Simulation summary

La2YScO6 in P21/c, at 300 K by r2SCAN -> median mean free path Λ of thermal energy carriers 37 nm, median group velocity of heat-carrying phonons 3.0 km s⁻¹, median relaxation time τ of the heat carriers 10 ps